DFT results

r2SCAN predicts that NaCl-type MnN has a unit cell volume (8 atoms) of 73.60 Å³ and a volume per atom of 9.200 Å³.